{"formula": "ThUNi2Sn2", "sg": "P-4m2", "xc": "r2SCAN meta-GGA", "magnetic moment [μB/formula unit]": 0.00}
{"formula": "Rb2NaVO4", "sg": "P21/m", "xc": "r2SCAN meta-GGA", "magnetic moment [μB/formula unit]": 0.00}
{"formula": "CdInSbTe", "sg": "R3m, #160", "xc": "HSEsol", "magnetic moment [μB/formula unit]": 0.00}
{"formula": "B4 MgS", "xc": "r2SCAN+rVV10", "magnetic moment [μB/formula unit]": 0.00}
{"formula": "LiNpMo2O8", "sg": "C2, #5", "xc": "r2SCAN meta-GGA", "magnetic moment [μB/formula unit]": 0.00}
{"formula": "MoSe2", "sg": "P6_3/mmc, #194", "xc": "HSE06+D3", "magnetic moment [μB/formula unit]": 0.00}
{"formula": "(NH4)2HAsO4", "sg": "P2_1/c, #14", "xc": "r2SCAN+rVV10", "magnetic moment [μB/formula unit]": 0.00}
{"formula": "LaAuCoGe2", "sg": "I-4m2, #119", "xc": "RPBE", "magnetic moment [μB/formula unit]": 1.45}
{"formula": "RbGd2Au3Te5", "sg": "Cmcm, #63", "xc": "PBE+U", "magnetic moment [μB/formula unit]": 0.00}
{"formula": "Eu2BN2Br", "sg": "R-3m", "xc": "r2SCAN meta-GGA", "remark": "the magnetic order is undecided", "magnetic moment [μB/formula unit]": 14.00}
{"formula": "Ca2Mn2CuNiAs4", "sg": "I212121", "xc": "r2SCAN meta-GGA", "remark": "another spin order may be lower", "magnetic moment [μB/formula unit]": 7.95}
{"formula": "W4TcSiB2", "sg": "I4/mcm", "xc": "r2SCAN meta-GGA", "magnetic moment [μB/formula unit]": 0.00}
{"formula": "rhombohedral LiMnO2", "xc": "GGA-PBE", "remark": "not the ground state", "magnetic moment [μB/formula unit]": 4.00}
{"formula": "Fe2CrAl", "sg": "Fm-3m, #225", "xc": "r2SCAN meta-GGA", "magnetic moment [μB/formula unit]": 0.00}
{"formula": "PdAu", "sg": "R-3m, #166", "xc": "r2SCAN meta-GGA", "magnetic moment [μB/formula unit]": 0.00}
{"formula": "IrPt3Pb4", "sg": "P2_1/m, #11", "xc": "r2SCAN meta-GGA", "magnetic moment [μB/formula unit]": 0.00}
{"formula": "Mo2AlSi3", "sg": "P4mm, #99", "xc": "r2SCAN meta-GGA", "magnetic moment [μB/formula unit]": 0.00}
{"formula": "Co4Cu3", "sg": "I4/mmm, #139", "xc": "r2SCAN meta-GGA", "remark": "another spin order may be lower", "magnetic moment [μB/formula unit]": 7.28}
{"formula": "Ba2EuReO6", "sg": "Fm-3m, #225", "xc": "r2SCAN meta-GGA", "remark": "not the ground state", "magnetic moment [μB/formula unit]": 8.00}
{"formula": "Y2AgGaO5", "sg": "P-6m2", "xc": "r2SCAN meta-GGA", "magnetic moment [μB/formula unit]": 0.00}
{"formula": "CaFeTeO6", "sg": "P312, #149", "xc": "r2SCAN+U", "remark": "the magnetic order is undecided", "magnetic moment [μB/formula unit]": 4.00}
{"formula": "RbTl3Ca8CoTa9NbSbO39", "sg": "P1, #1", "xc": "r2SCAN meta-GGA", "remark": "the magnetic order is undecided", "magnetic moment [μB/formula unit]": 4.00}
{"formula": "CaWO4", "sg": "Cmcm, #63", "xc": "r2SCAN meta-GGA", "magnetic moment [μB/formula unit]": 0.00}
{"formula": "CrNi7As2Te2", "sg": "I4/mmm", "xc": "r2SCAN meta-GGA", "magnetic moment [μB/formula unit]": 2.90}
{"formula": "SrZn2As2", "sg": "I4/mmm, #139", "xc": "r2SCAN meta-GGA", "magnetic moment [μB/formula unit]": 0.00}
{"formula": "Sc3Al", "sg": "P6_3/mmc, #194", "xc": "GGA-PBEsol", "remark": "the magnetic order is undecided", "magnetic moment [μB/formula unit]": 0.3}
{"formula": "Na4AuVO5", "sg": "Cmcm, #63", "xc": "r2SCAN meta-GGA", "remark": "another spin order may be lower", "magnetic moment [μB/formula unit]": 2.00}
{"formula": "Fe3AsO4F3", "sg": "R3", "xc": "r2SCAN meta-GGA", "magnetic moment [μB/formula unit]": 0.00}
{"formula": "SrFeCr2O8", "sg": "P-3m1, #164", "xc": "optB88-vdW+U", "remark": "another spin order may be lower", "magnetic moment [μB/formula unit]": 4.00}
{"formula": "Fe3In2", "sg": "R-3m, #166", "xc": "r2SCAN meta-GGA", "magnetic moment [μB/formula unit]": 7.01}
{"formula": "Ti2MnPt2CuAl2", "sg": "P-4m2, #115", "xc": "r2SCAN meta-GGA", "magnetic moment [μB/formula unit]": 0.00}
{"formula": "Cu2VO3(PO4)", "sg": "P-1", "xc": "r2SCAN+U+rVV10", "magnetic moment [μB/formula unit]": 0.00}